DFT-r2SCAN gives AgAu$_{3}$Sn (C2/c) a unit cell volume (Z = 4) of 373.1 Å³.
DFT-r2SCAN predicts that GaAl$_{35}$As$_{36}$ (P$\bar{3}$m1) has a unit cell volume (72 atoms) of 1304 Å³.
DFT-r2SCAN gives CeNi$_{3}$Cu$_{2}$ (P6/mmm) a unit cell volume (Z = 1) of 84.36 Å³ and a volume per atom of 14.06 Å³.
DFT (LDA) gives Pd$_{3}$Sn (R$\bar{3}$m) a unit cell volume (hexagonal axes) of 184.1 Å³ and a number of atoms in the cell of 12.